First-principles data

(101) BiAl2S4 surface (space group #126), terminated by half a layer of S over half a layer of Al, half a layer of S, S, Al, S and Bi by DFT (r2SCAN) => outward relaxation of surface S atoms relative to the slab center -0.21 angstrom
(211) cubic zirconium dioxide surface, terminated by O (out of ZrO2) over ZrO (out of ZrO2) and ZrO2 by DFT (r2SCAN) => outward relaxation of surface O atoms relative to the slab center 0.02 angstrom
(100) melilite-type Na2LiBe2F7 surface, terminated by F over Na by DFT (r2SCAN) => outward relaxation of surface F atoms relative to the slab center -0.29 angstrom
(101) melilite-type Dy2Be2GeO7 surface, terminated by Dy over O by DFT (r2SCAN) => outward relaxation of surface Dy atoms relative to the slab center -0.23 angstrom
(100) C2H6K3O8P surface (space group #2), terminated by H over half a layer of O and K by r2SCAN+rVV10 => outward relaxation of surface H atoms relative to the slab center -0.02 angstrom
(102) SrAgAl6 surface (space group #123), terminated by Al over Al and Al by DFT (r2SCAN) => outward relaxation of surface Al atoms relative to the slab center -0.47 angstrom
PdGeF6 (space group R-3), (01-12) surface, ending in F over 2 F by DFT (r2SCAN) => outward relaxation of surface F atoms relative to the slab center -0.04 angstrom
(010) cobalt phosphoselenide surface (space group #61), terminated by Se over CoP by DFT (r2SCAN) => outward relaxation of surface Se atoms relative to the slab center 0.03 angstrom
(101) BaPd2Sb2 surface (space group #129), terminated by half a layer of Ba over PdSb by DFT (r2SCAN) => outward relaxation of surface Ba atoms relative to the slab center -0.23 angstrom
(100) AuBe5-type LuCu5 surface, terminated by half a layer of Cu over 2 Cu by DFT (r2SCAN) => outward relaxation of surface Cu atoms relative to the slab center -0.46 angstrom
Hf3O3N2 (space group Cm), (010) surface, ending in Hf3O3N2 over Hf3O3N2 by DFT (r2SCAN) => outward relaxation of surface N atoms relative to the slab center -0.01 angstrom
(101) NiRh4Al3 surface (space group #123), terminated by half a layer of Al over 2 Rh by DFT (r2SCAN) => outward relaxation of surface Al atoms relative to the slab center -0.26 angstrom
(100) La3Ag4Si4 surface (space group #71), terminated by La3Ag4Si4 over La3Ag4Si4 by DFT (r2SCAN) => outward relaxation of surface La atoms relative to the slab center -0.16 angstrom
(100) HfTiS4 surface (space group #12), terminated by 2 S over HfTi by r2SCAN+rVV10 => outward relaxation of surface S atoms relative to the slab center 0.01 angstrom
(01-11) niobium subcarbide surface (space group #164), terminated by Nb over C by DFT (r2SCAN) => outward relaxation of surface Nb atoms relative to the slab center -0.14 angstrom
(11-20) Ag2GaAlO4 surface (space group #164), terminated by Ag2GaAlO4 over Ag2GaAlO4 by DFT (r2SCAN) => outward relaxation of surface Ag atoms relative to the slab center 0.07 angstrom, outward relaxation of surface Ga atoms relative to the slab center -0.09 angstrom, outward relaxation of surface Al atoms relative to the slab center -0.37 angstrom